We ran VASP (PBEsol) on N-doped ZnTe (10^16.89 cm⁻³) grown at 1000 °C with an anion share of 0.31 and found that its log₁₀ of the valence-band hole concentration in cm⁻³ is 18.61, its E_A − E_V is 0.0447 eV, its base-10 logarithm of the equilibrium solubility in cm⁻³ is 18.20 and its solute supersaturation Δμ is -0.343 eV.

We ran r²SCAN on Ag in Fm3̄m, No. 225 (-1.5% biaxial strain in the (001) plane) and found that its ab-plane electron-phonon resistivity at 300 K is 1.707 μΩ-cm, its c-axis resistivity due to electron-phonon scattering at 300 K is 1.729 μΩ-cm, its electron-phonon coupling constant λ is 0.136 and its electronic mean free path at T = 300 K is 50.98 nm. When unstrained Ag (Fm-3m) is measured, the resistivity is 1.59 μΩ cm (bulk), the resistivity is 1.6 μΩ cm (bulk) and the electron–phonon coupling constant is 0.1 (empirical, from tunnelling, Tc and specific heat).

We ran r²SCAN on Pt12Si5 in I4/m and found that its volume per atom is 14.8 Å³/atom.

When N₃Rb in R3̄m, No. 166 is calculated with SevenNet-l3i5+D3(BJ) (machine-learned potential), the softest optical mode frequency at q = 0 (negative if unstable) is 109.2 1/cm.

We ran r²SCAN on As₅AuCdSi₃ in P1, No. 1 and found that its ρ_calc is 5.60 g/cc, its decomposition energy ΔE_d (compound minus competing phases) is 73 meV atom⁻¹ and its cohesive energy per atom is 3.37 eV atom⁻¹.

When Be₃O₁₈Si₆Y₂ in P6/mcc, No. 192 is calculated with r²SCAN, the net spin moment is 0.00 Bohr magnetons per atom.

We ran r²SCAN on BN in F4̄3m, No. 216 (at 6 GPa) and found that its m_e* is 0.37 m₀.

We ran PET-OMat-S (machine-learned potential) on Mg₂SSe₂Sn in I4mm, No. 107 and found that its softest optical mode frequency at q = 0 (negative if unstable) is -84.82 1/cm.

When Be₁₁C₄N₂ in P4̄m2, No. 115 is calculated with diffusion Monte Carlo on cohesion (with LDA's fixed nodes, against r2SCAN+rVV10), the diffusion Monte Carlo correction to the cohesive energy is -0.40 eV atom⁻¹.

When Pb₃SnTe₄ in Pm3̄m, No. 221 is calculated with PBEsol, the ρ_calc is 7.938 g/cc, the ⟨d_NN⟩ is 3.198 Å, the unit cell dimension a is 6.396 Å, the mean separation ⟨d⟩ between lead and its 6 closest neighbors is 3.198 Å and the mean separation ⟨d⟩ between tin and its 6 closest neighbors is 3.198 Å.

When a two-dimensional structure of ordered W₀.₅Mo₀.₅Te₂ in Pmn2₁, No. 31 (2 layers) is calculated with PBE+D3(BJ), the energy of cleavage is 0.60 J/m^2.

When CdPbSSe(112̄0) in R3m, No. 160 (8.3 Å film) is calculated with PBEsol, the surface electron affinity (EA) is 3.62 eV.

We ran r2SCAN+U on K₈Mo₃Ni₂O₁₆ in C2, No. 5 and found that its ρ_calc is 2.89 g/cc.

We ran HSE06 on InLaTe₂ in I4₁md, No. 109 and found that its ΔH_f is -1.30 eV atom⁻¹.

When BiLaO₆Ti in P312, No. 149 is calculated with PBE, the ΔH_f is -2.31 eV atom⁻¹.

We ran revTPSS on SrSnPCl in R3m and found that its orientationally averaged effective hole mass (harmonic average) is 0.853 m₀.

We ran r2SCAN+U+rVV10 on Cl₅HRb₂V₂ in Amm2, No. 38 and found that its volume per atom is 24.6 Å³/atom.

When ClNZr in P3̄m1, No. 164 is calculated with r2SCAN+D4, the net spin moment is 0.00 Bohr magnetons per atom.

We ran PBE on antifluorite Na₂Se and found that its m_e* is 0.23 m₀.

When AlAs₃BGa in P3m1, No. 156 is calculated with PET-OMat-S (machine-learned potential) (remark: without LO-TO splitting), the highest phonon wavenumber at q = 0 (without LO–TO splitting) is 611 1/cm.

We ran r2SCAN+U on Bi4NiCoO8 in Pba2 and found that its ρ_calc is 8.01 g/cc and its decomposition energy ΔE_d (compound minus competing phases) is 27 meV atom⁻¹.

We ran r²SCAN on AsF₆Li₃ in Fmm2, No. 42 and found that its ρ_calc is 3.07 g/cc and its decomposition energy ΔE_d (compound minus competing phases) is 42 meV atom⁻¹.

When HfO₈W₃ in P1, No. 1 is calculated with SevenNet-0 (machine-learned potential) (remark: doubtful: it relaxed to a cell whose proportions differ from the given one's by over 8%), the G_Hill is 46.43 GPa, the Young's modulus E in the Hill approximation is 127.7 GPa, the frequency of the highest optical mode at Γ in the computed cell is 577.6 1/cm, the VRH Poisson's ratio is 0.375, the longitudinal sound speed in the polycrystalline material is 4.801 km/s and the transverse wave speed c_T in a polycrystalline solid is 2.148 km/s.

When Rb2PdBi2 in Cmcm is calculated with r2SCAN+rVV10, the ρ_calc is 6.37 g/cc, the decomposition energy ΔE_d (compound minus competing phases) is -38 meV atom⁻¹ and the cohesive energy per atom is 2.70 eV atom⁻¹.

We ran anisotropic Eliashberg theory in PBEsol on Ti₂CH in P3m1, No. 156 and found that its anisotropic Eliashberg T_c is 0.3 K.

We ran r²SCAN on AlCoNiTa in P4mm, No. 99 and found that its softest optical mode frequency at q = 0 (negative if unstable) is 141.5 1/cm, its ab-plane electron-phonon resistivity at 300 K is 16.85 μΩ-cm, its c-axis resistivity due to electron-phonon scattering at 300 K is 20.25 μΩ-cm, its electron-phonon coupling constant λ is 0.339 and its electronic mean free path at T = 300 K is 7.691 nm.

We ran the learned potential PET-MAD (on structures that it relaxed and DFT didn't) on As₂NaO₈Pa in I4̄, No. 82 (ion: Na, by: vacancy) and found that its vacancy-mediated Na migration barrier (MLIP) is 2.02 eV.

We ran r²SCAN on F₈Na₂SrZr in I422, No. 97 and found that its ρ_calc is 3.82 g/cc and its cohesive energy per atom is 5.16 eV atom⁻¹.

We ran PET-MAD, quasi-harmonic to first order, on a structure that the potential relaxed and DFT didn't on InPaRh₂ in Fm3̄m, No. 225 and found that its MLIP-predicted CLTE at T = 300 K, averaged over the three axes is 12.0 ppm/°C, its mean α_L (ML potential, 300–1000 K) is 12.2 ppm/°C, its Grüneisen γ (300 K, ML potential) is 2.64, its thermal pressure coefficient at 300 K from a machine-learning potential is 5.71 MPa/K, its linear thermal expansion coefficient along the a axis at 300 K from a machine-learning potential is 12.0 ppm/°C and its linear thermal expansion coefficient along the b axis at 300 K from a machine-learned potential is 12.0 ppm/°C.

When NaBaYF6 in P-62c is calculated with r²SCAN, the net spin moment is 0.00 Bohr magnetons per atom.

We ran r2SCAN with independent particles and HSE06's gap, at long wavelengths on BiF₆Li₃ in P1̄, No. 2 (gap: HSE06, wavelength: 589, thickness: 500) and found that its long-wavelength refractive index (IPA) is 1.63 and its Δn(ω→0) in the IPA is 0.025.

When CuCo in P-6m2 (on the lattice of RhCo) is calculated with PBE, the ω_p ∥ c is 5.720 eV, the direction-averaged ρλ is 7.478 10⁻¹⁶ Ω m², the ρλ figure of merit for basal-plane transport is 6.713 10⁻¹⁶ Ω m² and the ρλ figure of merit for c-axis transport is 9.681 10⁻¹⁶ Ω m².